Calculated properties

- TiSi2O6 (C2): MACE-MPA-0 (machine-learned potential) volume of the unit cell 274.1 Å³, number of formula units Z 2
- Gd2Ni2Sn (Immm): PBEsol volume of the unit cell 195.3 Å³, number of atoms in the cell 10